Computed values

With r²SCAN+rVV10, we obtain for Rb2Ce2S5 [Cmce] a total spin moment per formula unit of 0.00 μB.
Calculations on CdZn4S5 [P3m1] with HSE06 hybrid DFT yield a total magnetic moment of 0.00 μB/formula unit.
With r²SCAN+U+rVV10, we obtain for Rb3NaMnCl6 [R-3m] a net moment m per formula unit of 0.00 μ_B.
With r2SCAN meta-GGA, we obtain for CrNiAs2 [P-3m1] a total magnetic moment of 0.00 μB/formula unit.
Calculations on PuPS4 [P-1] with r²SCAN+rVV10 (remark: the magnetic order is undecided) yield a total moment μ_tot of 5.00 μB per formula unit.
Calculations on FeRh2 [Cm] with r2SCAN meta-GGA yield a total magnetic moment of 0.00 μB per formula unit.
Calculations on Y2Se3Br [C2/m] with rev-vdW-DF2 yield a net moment of 0.00 μB/formula unit.
Calculations on LiNi2MnO4 [I4/mmm] with r²SCAN+U yield a total magnetic moment of 0.00 μB per formula unit.
Calculations on TiVO4 [I41md] with r²SCAN+U (remark: the magnetic order is undecided) yield a total spin moment of 1.00 μB per formula unit.
Calculations on MgRuPb2O6 [C2/m] with r2SCAN meta-GGA (remark: another spin order may be lower) yield a total magnetic moment of 2.00 μB per formula unit.
Calculations on Ta8Si5 [C2/c] with DFT (PBEsol) yield a total magnetic moment per formula unit of 0.00 μB.
Calculations on molybdenum diarsenide [Pa-3] with DFT (PBEsol) (remark: another spin order may be lower) yield a net magnetic moment of 2.01 μB per formula unit.
Calculations on Lu2Zn6Th2O6S7 [P-4m2] with r2SCAN meta-GGA yield a magnetic moment per formula unit of 0.00 μB.
Calculations on CrTe2Cl [Cmcm] with r²SCAN+rVV10 yield a total spin moment per formula unit of 0.00 μB.
With r2SCAN meta-GGA, we obtain for MgBe2AlN3 [P63mc] a total magnetic moment of 0.00 μB per formula unit.
Calculations on Li2NbV4Mo7N16 [Amm2] with r2SCAN meta-GGA yield a magnetic moment of 0.00 μB/formula unit.
With r2SCAN meta-GGA, we obtain for CaSc4O6 [C2/m] a magnetic moment of 0.00 μB/formula unit.
With r2SCAN meta-GGA, we obtain for UMg2Rh2 [I4/mmm] a net magnetic moment of 2.11 μB per formula unit.
With PBEsol+SOC, we obtain for MnBeSe2 [P-4m2] (remark: another spin order may be lower) a net magnetic moment of 5.00 μB/formula unit.
With r2SCAN meta-GGA, we obtain for SrGaP [Pnma] a magnetic moment of 0.00 μB/formula unit.
With r2SCAN meta-GGA, we obtain for Co3Pt2PdNi6 [Pmm2] (remark: another spin order may be lower) a magnetic moment of 11.63 μB/formula unit.
With r2SCAN meta-GGA, we obtain for Rh3H8 [Pm-3m] a total spin moment of 0.00 μB per formula unit.
Calculations on ScAg3Sb2 [Amm2] with r²SCAN+rVV10 yield a total spin moment of 0.00 μB per formula unit.
Calculations on LaV2PbO6 [Cmmm] with r2SCAN meta-GGA yield a total spin moment of 0.00 μB per formula unit.
Calculations on AlLaFe2O6 [R3] with r²SCAN0 yield a total magnetic moment of 0.00 μB/formula unit.
With r2SCAN meta-GGA, we obtain for Zr2MnSi2 [C2/m] a magnetic moment of 0.00 μB per formula unit.
With r²SCAN+rVV10, we obtain for Ti2WB2C2 [P-6m2] a total spin moment per formula unit of 0.00 μB.
Calculations on FePdNi2 [P4/mmm] with DFT-LDA yield a net moment of 4.56 μB/formula unit.
Calculations on LaMnAl4 [Pmma] with r2SCAN meta-GGA yield a total spin moment of 0.00 μB/formula unit.
Calculations on NbMoF6 [P4/mmm] with MS-B86bl (remark: other calculations of this phase find no net moment) yield a total magnetic moment of 1.00 μB/formula unit.
Calculations on MnIr2 [Cmmm] with DFT (PBEsol) (remark: doubtful: two programs disagree under PBEsol; other calculations of this phase find no net moment) yield a net moment per formula unit of 1.86 μB.
With r2SCAN meta-GGA, we obtain for ScAm3O6 [R-3] a magnetic moment per formula unit of 18.0 μB.